Computed values

| compound | symmetry | theory | remark | mean clamped-ion dielectric constant | n_avg (long-wavelength limit, mean over directions) |
|---|---|---|---|---|---|
| tetragonal KNaZn2P2 | P4mm | DFT-PBEsol | doubtful | 8.922 | 2.987 |